First-principles data

GeSi₉ [I4̄m2]; GFN1-xTB (tight binding); volume of the conventional unit cell: 443.8 Å³; number of formula units Z: 2
zincblende AlP; PBE+D3(BJ); volume of the conventional unit cell: 161.6 Å³; number of atoms in the cell: 8